* Zr2Al3 (space group Fdd2): r²SCAN SC transition temperature (mu star = 0.10) 0.17 K, SC transition temperature (mu star = 0.16) 0.00 K
* TaNbPt$_2$ (space group #65): r²SCAN SC transition temperature (mu star = 0.10) 0.21 K, SC transition temperature (mu star = 0.16) 0.00 K
* β-WB: r²SCAN SC transition temperature (mu star = 0.10) 7.8 K, SC transition temperature (mu star = 0.16) 3.9 K
* Ta$_5$Si (space group #65): r²SCAN SC transition temperature (mu star = 0.10) 0.98 K, SC transition temperature (mu star = 0.16) 0.20 K
* Y$_2$Cu$_2$Te (space group #187): PBEsol+SOC SC transition temperature (mu star = 0.10) 0.41 K, SC transition temperature (mu star = 0.16) 0.00 K
* Ni$_2$AuSn$_4$ (space group #166): r²SCAN SC transition temperature (mu star = 0.10) 0.00 K, SC transition temperature (mu star = 0.16) 0.00 K
* HfPdGa (space group #190): r²SCAN SC transition temperature (mu star = 0.10) 1.7 K, SC transition temperature (mu star = 0.16) 0.65 K
* LaPt$_5$ (space group #191): PBEsol+SOC SC transition temperature (mu star = 0.10) 0.65 K, SC transition temperature (mu star = 0.16) 0.12 K
* Li2IrSi3 (space group P63/mmc): r²SCAN SC transition temperature (mu star = 0.10) 3.7 K, SC transition temperature (mu star = 0.16) 1.2 K
* Y$_3$Mg$_3$Pt$_2$Cu (space group #189): r²SCAN SC transition temperature (mu star = 0.10) 0.89 K, SC transition temperature (mu star = 0.16) 0.19 K
* α-Ta$_5$Si$_3$ (space group #140): PBEsol+SOC SC transition temperature (mu star = 0.10) 0.23 K, SC transition temperature (mu star = 0.16) 0.00 K
* MgRh$_4$Zn$_2$Si (space group #123): r²SCAN SC transition temperature (mu star = 0.10) 0.00 K, SC transition temperature (mu star = 0.16) 0.00 K
* Pt$_5$AgSi (space group #123): r²SCAN SC transition temperature (mu star = 0.10) 0.70 K, SC transition temperature (mu star = 0.16) 0.14 K
* SrCuSn$_2$ (space group #63): r²SCAN SC transition temperature (mu star = 0.10) 0.76 K, SC transition temperature (mu star = 0.16) 0.18 K